Computed values

Task: estimate the r²SCAN+rVV10 result for Sb4Se4TeS (space group P2/m).
Answer: unit cell volume 275.8 Å³ and number of formula units Z 1

Task: estimate the GGA-PBEsol result for KTcSe4 (space group I41/a).
Answer: unit cell volume (24 atoms) 723.1 Å³

Q: What does r²SCAN+SOC give for Mo3V5 (space group Cmmm)?
A: The unit cell volume (16 atoms) is 225.5 Å³.

Task: estimate the r²SCAN+rVV10 result for Al2Zn6Cd3S11 (space group P31m).
Answer: unit cell volume 461.3 Å³ and number of atoms in the cell 22

Task: estimate the rev-vdW-DF2 result for Bi2SeTe2 (space group R3m).
Answer: unit cell volume (hexagonal axes, 15 atoms) 489.6 Å³

Task: estimate the PBE+U result for Tl2CrO3 (space group Cmcm).
Answer: unit cell volume 491.8 Å³, number of formula units Z 4 and volume per atom 20.49 Å³

Q: What does r²SCAN+rVV10 give for Cu12As4S13 (space group I-43m)?
A: The unit cell volume (58 atoms) is 1028 Å³ and the volume per atom is 17.73 Å³.

Q: What does PET-OMAD-S (machine-learned potential) give for wurtzite-derived Zn2PN3?
A: The unit cell volume is 249.9 Å³, the number of formula units Z is 4 and the volume per atom is 10.41 Å³.

Q: What does PET-OMAD-S (machine-learned potential) give for zircon-type LuPO4 (space group I41/amd)?
A: The unit cell volume is 281.1 Å³ and the number of atoms in the cell is 24.

Task: estimate the r²SCAN+rVV10 result for SiTe4O4F20 (space group I-4).
Answer: unit cell volume (58 atoms) 908.3 Å³

Q: What does MACE-MPA-0 (machine-learned potential) give for SiGeO4 (space group Cmmm)?
A: The unit cell volume is 106.4 Å³ and the number of formula units Z is 2.

Q: What does OFR2 give for Sn2Pb7 (space group P-31m)?
A: The unit cell volume is 264.3 Å³ and the number of formula units Z is 1.

Task: estimate the HSE result for EuK2SiSe5 (space group P2_1/c).
Answer: unit cell volume 1060 Å³ and number of atoms in the cell 36

Task: estimate the HSE result for Cd3Hg2S4Se (space group R3m).
Answer: unit cell volume (hexagonal axes) 790.9 Å³, number of formula units Z 3 and volume per atom 26.36 Å³

Q: What does HSE give for In2Ba2O5 (space group C2/m)?
A: The unit cell volume is 309.7 Å³ and the number of formula units Z is 2.

Task: estimate the r²SCAN result for Ti3Ta4 (space group P6/mmm).
Answer: unit cell volume (7 atoms) 123.8 Å³

Task: estimate the HSE result for ScSnTe (space group P4/nmm).
Answer: unit cell volume 150.5 Å³ and number of formula units Z 2

Task: estimate the r²SCAN result for AlGaN2 (space group P-3m1).
Answer: unit cell volume 105.8 Å³ and number of atoms in the cell 12

Task: estimate the r²SCAN result for Hf2Ti3Fe2 (space group C2/m).
Answer: unit cell volume 232.8 Å³, number of atoms in the cell 14 and volume per atom 16.63 Å³

Q: What does r²SCAN give for Cs2PoO3 (space group P-3)?
A: The unit cell volume is 324.0 Å³ and the number of atoms in the cell is 12.

Q: What does GGA-PBEsol give for GeSnO4 (space group I41md)?
A: The unit cell volume is 260.2 Å³ and the number of atoms in the cell is 24.

Task: estimate the GGA-PBEsol result for AlGaNi2 (space group P6_3/mmc).
Answer: unit cell volume (8 atoms) 100.8 Å³

Task: estimate the r²SCAN+rVV10 result for Pt3O4 (space group Pm-3n).
Answer: unit cell volume (14 atoms) 173.6 Å³

Task: estimate the PET-OMAD-S (machine-learned potential) result for TiZrBa2O6 (space group P4mm).
Answer: unit cell volume 137.3 Å³ and number of atoms in the cell 10

Q: What does GGA-PBE give for MgSnSSe (space group Pmm2)?
A: The unit cell volume is 98.20 Å³ and the number of atoms in the cell is 4.

Q: What does PET-MAD-S 1.6+D3(BJ) (machine-learned potential) give for CuCs4Br3 (space group Cmmm)?
A: The unit cell volume (16 atoms) is 759.1 Å³.

Q: What does SevenNet-0 (machine-learned potential) give for Cu2NiTi (space group P2_1/m) (remark: doubtful: it relaxed to a cell whose proportions differ from the given one's by over 8%)?
A: The unit cell volume is 99.96 Å³ and the number of atoms in the cell is 8.

Task: estimate the PET-MAD-S 1.6+D3(BJ) (machine-learned potential) result for Ga4TeSeS2 (space group R3m).
Answer: unit cell volume (hexagonal axes) 579.7 Å³ and number of formula units Z 3

Task: estimate the rVV10 result for ReNb2ZrS8 (space group P3m1).
Answer: unit cell volume (Z = 1) 244.3 Å³ and volume per atom 20.36 Å³

Q: What does RPBE give for AgInO (space group P4/mmm)?
A: The unit cell volume (Z = 1) is 57.35 Å³.

Q: What does GGA-PBEsol give for Ba2Cs (space group P6_3/mmc)?
A: The unit cell volume (12 atoms) is 757.4 Å³.

Task: estimate the PET-OMAD-S+D3(BJ) (machine-learned potential) result for Al6P5As (space group P3m1).
Answer: unit cell volume 243.9 Å³, number of atoms in the cell 12 and volume per atom 20.32 Å³